r²SCAN+rVV10 gives Cs<sub>2</sub>Li<sub>2</sub>SiS<sub>4</sub> (P-1) an E<sub>hull</sub> of 16 meV/atom, a cohesive energy of 3.86 eV per atom and a density ρ of 3.10 g/cm^3.
r²SCAN+U predicts that MgNiCo<sub>3</sub>O<sub>8</sub> (R-3m) has an E<sub>hull</sub> of 107 meV/atom and a density ρ of 4.72 g/cm^3.
r2SCAN gives BiInF<sub>6</sub> (R-3) an E<sub>hull</sub> of 52 meV/atom, a cohesive energy of 3.90 eV per atom, a density ρ of 5.37 g/cm^3 and a formation energy per atom including spin-orbit coupling of -2.577 eV per atom.
r²SCAN+rVV10 gives Rb<sub>2</sub>LiEuBr<sub>6</sub> (Fm-3m) an E<sub>hull</sub> of 38 meV/atom, a cohesive energy of 3.35 eV per atom and a density ρ of 4.10 g/cm^3.
r2SCAN gives NaPuF<sub>5</sub> (P-1) an E<sub>hull</sub> of 58 meV/atom, a cohesive energy of 4.87 eV per atom and a density ρ of 6.15 g/cm^3.
r2SCAN predicts that post-perovskite NaIrO<sub>3</sub> has an E<sub>hull</sub> of 0.0 meV/atom, a cohesive energy of 4.53 eV per atom, a density ρ of 7.84 g/cm^3 and a formation energy per atom including spin-orbit coupling of -1.222 eV per atom.
r2SCAN gives CeAg₂Sc₂S₆ (C2/m, monoclinic) an E<sub>hull</sub> of 42 meV/atom, a cohesive energy of 4.79 eV per atom and a density ρ of 4.35 g/cm^3.
r2SCAN predicts that Ac5O4(SeO3)2Cl3 (C2/m) has an E<sub>hull</sub> of 18 meV/atom, a cohesive energy of 5.59 eV per atom, a density ρ of 6.73 g/cm^3 and a formation energy per atom including spin-orbit coupling of -2.835 eV per atom.